Simulation summary

BaCa4Zn in P4/mmm, #123 | r2SCAN meta-GGA | site moments (Ba): -0.03 μB | site moments (Zn): 0.07 μB
In2SnN in P63/mmc, #194 | PET-MAD-S 1.6 (machine-learned potential) | lowest optical phonon at the zone centre (negative if imaginary): -31.47 cm⁻¹
TaPd3/c-BN(001) contact | r2SCAN with HSE06 band edges (remark: this method failed its lab check) | electron barrier: 3.08 eV | hole barrier: 2.70 eV
LiV(HPO4)2 in P21212, #18 | r2SCAN+U+rVV10 | shear modulus: 42 GPa | Young's modulus: 104 GPa
GdBiO4 in C2/c, #15, (010) surface plane, terminated by 2 O over Gd, from the bulk band edges | HSE06 hybrid DFT | surface ionization energy: 8.6 eV
MgScRhO4 in Imma, #74 | r2SCAN meta-GGA | energy above hull: 9 meV/atom | cohesive energy: 5.76 eV/atom | density: 4.92 g/cm³
Mg0.125Zn0.875O/Cd0.25Zn0.75O on Mg0.1875Zn0.8125O(0001) | HSE06 + spin-orbit coupling | electron barrier from the first layer into the second: -0.720 eV | calculated first layer's gap: 2.74 eV | calculated second layer's gap: 1.86 eV
Na2In2ZrS6 in C2/m, #12 | r2SCAN meta-GGA | energy above hull: 29 meV/atom | cohesive energy: 4.03 eV/atom | density: 3.72 g/cm³
LaCoNiAs2, film with its surfaces parallel to the (100) planes, around 8 Å in thickness | BLYP+U+SOC | work function: 3.6 eV
Ac2AuO2 in I4/mmm, #139 | r2SCAN meta-GGA | permittivity at 633 nm (ε1): 2.8 | permittivity at 633 nm (ε2): 0.28
Sc5CuZn4 in P4/mmm, #123 | r2SCAN meta-GGA | mean Bader charge (Sc): 1.46 e | mean Bader charge (Cu): -1.58 e | mean Bader charge (Zn): -1.43 e
Ti2ReTc in Fm-3m, #225 | r2SCAN meta-GGA | density: 10.61 g/cm³ | energy above competing phases: 27 meV/atom | cohesive energy: 6.27 eV/atom | states at Fermi level: 0.71 per eV per atom
Y3Sc7Rh4 in C2/m, #12 | r2SCAN meta-GGA | states at the Fermi level per eV per atom of its element (Y 4d): 0.78 | states at the Fermi level per eV per atom of its element (Sc 3d): 0.82 | states at the Fermi level per eV per atom of its element (Rh 4d): 0.17
Fe3Co2Pt3 in Immm, #71 | r2SCAN meta-GGA | log moment slope with log volume: 0.48 | hydrostatic bulk modulus: 209 GPa
Mn5Ga2N in Cmmm, #65, (010) surface plane | r2SCAN meta-GGA | work function: 3.7 eV
monoclinic chromium(III) chloride | r2SCAN0 | formation energy: -1.6 eV per atom [experimental value: formation enthalpy -560 kJ/mol (monoclinic)]
K2BaSb2O7 in I4/mmm | r2SCAN meta-GGA | mean electron effective mass: 0.41 electron masses
Mn3Ge in I4mm, #107 | r2SCAN meta-GGA | nearest neighbours (Mn–Mn): 2.63 Å | nearest neighbours (Mn–Ge): 2.64 Å
UO2Br in Cmcm, sheet, 1 layer | rVV10 | surface ionization energy: 5.8 eV
K5VO4F2 in Amm2, #38 | r2SCAN meta-GGA | electrons per atom (filled shells, K 3p): 6.0 | band centre from the valence band top (filled shells, K 3p): -11.65 eV | electrons per atom (filled shells, V 3d): 3.0 | band centre from the valence band top (filled shells, V 3d): -2.35 eV | electrons per atom (filled shells, O 2p): 5.0 | band centre from the valence band top (filled shells, O 2p): -1.28 eV
YNi4Ge2 in P42/mnm, #136 | r2SCAN, at 300 K with vibrations | volume at 300 K with vibrations by r2SCAN: 14.09 Å³ per atom
Re8OsSiAs20 in C2/m, (100) surface | r2SCAN meta-GGA (remark: on (100), with the saddle 0.29 eV below the gas) | barrier to splitting gaseous H2 in r2SCAN: 0 eV
BiIrBr6 in C2, #5 | r2SCAN shifted to the HSE06 gap + spin-orbit coupling | refractive index at long wavelengths: 2.31 | electronic permittivity: 5.34 | refractive index at 589 nm: 2.54 | birefringence at long wavelengths: 0.133 | birefringence at 589 nm: 0.223 | onset of direct absorption at 1 per μm: 2.37 eV
NaTl2 in I4/mmm, #139 | r2SCAN meta-GGA | states at Fermi level with spin-orbit coupling: 0.35 per eV per atom
Zr4N3 in C2/m, #12 | r2SCAN meta-GGA | resistivity at 300 K of a square wire 8 nm wide in r2SCAN, with any correction for spin-orbit coupling: 39.2 μΩ cm | Drude lifetime of the electrons at 300 K in r2SCAN, with any correction for spin-orbit coupling: 10.3 fs | phonon-limited resistivity at 77 K by Ziman's formula in r2SCAN, with any correction for spin-orbit coupling: 2.80 μΩ cm | plasma energy in r2SCAN, with any correction for spin-orbit coupling: 3.97 eV | rise of the phonon-limited resistivity with temperature at 300 K in r2SCAN, with any correction for spin-orbit coupling: 0.428 % per K | ratio of the highest to the lowest resistivity by direction in r2SCAN, with any correction for spin-orbit coupling: 1.70
CoPtIrO6 in P-31c, #163 | r2SCAN+U | rms displacement along one axis at 298 K (Co): 0.074 Å | rms displacement along one axis at 298 K (Pt): 0.056 Å | rms displacement along one axis at 298 K (Ir): 0.057 Å | rms displacement along one axis at 298 K (O): 0.076 Å
Y4Ir2Pb5 in P2/m, #10 | r2SCAN meta-GGA | net magnetic moment: 0.0 μB per atom
Ba2PuSbO6 in C2/m, #12, 121Sb Mössbauer spectroscopy | r2SCAN meta-GGA | isomer shift against InSb (Sb): 7.84 mm/s | quadrupole coupling (Sb): 0.64 mm/s | field gradient Vzz (Sb): -1.46 ×10²¹ V/m² | field gradient's asymmetry (Sb): 0.24
CaNiRuGa2 in I-4m2 | r2SCAN meta-GGA | permittivity at 633 nm (ε1): -4.9 | permittivity at 633 nm (ε2): 18
Ba3Zn2As4 in C2/m, #12 | r2SCAN+rVV10 | density: 5.62 g/cm³ | energy above competing phases: 3 meV/atom | cohesive energy: 3.54 eV/atom | states at Fermi level: 0.09 per eV per atom
Y2Fe17C3 in R-3m | r2SCAN meta-GGA | mean Bader basin volume (Y): 14.1 Å³ | mean Bader basin volume (Fe): 12.6 Å³ | mean Bader basin volume (C): 10.8 Å³
SbSe2 in C2/m, #12 | HSE06 + spin-orbit coupling | hole mass in the heaviest direction: 2.3 m_e | hole density of states mass: 0.67 m_e | effective density of valence states at 300 K: 1.4e+19 per cm³